Calculated properties

crystal; space group; functional; result
AsCs12F33Zr6; No. 1; r2SCAN; "mass density 4.34 g/cm³; cohesive energy 4.97 eV per atom"
Al4N3P; No. 215; PBEsol; heat of formation -0.99 eV per atom